Calculated properties

Fe2CoAl in Immm by DFT-PBEsol → plasma frequency of the majority-spin carriers 4.1 eV, majority-spin DOS at E_F 0.33 per eV per atom, EPC constant λ (majority spin) 0.21, transport EPC parameter in the majority spin channel 0.22, ħω_p (minority spin) 2.4 eV, N(E_F) for minority spin 0.31 per eV per atom
Ba5Ga5Sn in P-6m2 by PBEsol+SOC → ħΩ_p 2.5 eV, rms electron speed at E_F 0.47 ×10⁶ m/s, total density of states at E_F (spin up + spin down) 0.31 per eV per atom, electron-phonon interaction constant λ_el-ph 0.49, transport electron-phonon coupling constant 0.45, phonon energy at 50% of the integrated transport EPC strength λ_tr 8.3 meV
LaNiZnSn2 in P4/nmm by PBEsol+SOC → ħΩ_p 4.0 eV, rms electron speed at E_F 0.58 ×10⁶ m/s, total density of states at E_F (spin up + spin down) 0.38 per eV per atom, electron-phonon interaction constant λ_el-ph 0.30, transport electron-phonon coupling constant 0.29, phonon energy at 50% of the integrated transport EPC strength λ_tr 11 meV
Nb2Si in I4/mcm by DFT-r2SCAN → ħΩ_p 3.3 eV, rms electron speed at E_F 0.34 ×10⁶ m/s, total density of states at E_F (spin up + spin down) 0.58 per eV per atom, electron-phonon interaction constant λ_el-ph 0.40, transport electron-phonon coupling constant 0.43, phonon energy at 50% of the integrated transport EPC strength λ_tr 19 meV
η-MgZn2 in P63/mmc by DFT-r2SCAN → ħΩ_p 5.3 eV, rms electron speed at E_F 0.86 ×10⁶ m/s, logarithmic average phonon frequency ω_log 15 meV, α²F(ω)/ω-weighted RMS phonon energy 19 meV, Eliashberg function moment 2∫ω α²F(ω) dω 110 meV², energy below which phonons contribute 50% of the EPC constant λ 16 meV
Fe3Al2Si4 in Cmcm by DFT-r2SCAN → ħΩ_p 3.2 eV, rms electron speed at E_F 0.54 ×10⁶ m/s, total density of states at E_F (spin up + spin down) 0.16 per eV per atom, electron-phonon interaction constant λ_el-ph 0.18, transport electron-phonon coupling constant 0.19, phonon energy at 50% of the integrated transport EPC strength λ_tr 25 meV
SrPd2Ge2 in I4/mmm by DFT-r2SCAN → plasma frequency along the a axis 5.4 eV, c-axis plasma frequency 5.6 eV
NbP in P-6m2 by DFT-r2SCAN → ħΩ_p 2.2 eV, rms electron speed at E_F 0.40 ×10⁶ m/s, logarithmic average phonon frequency ω_log 24 meV, α²F(ω)/ω-weighted RMS phonon energy 32 meV, Eliashberg function moment 2∫ω α²F(ω) dω 95 meV², energy below which phonons contribute 50% of the EPC constant λ 27 meV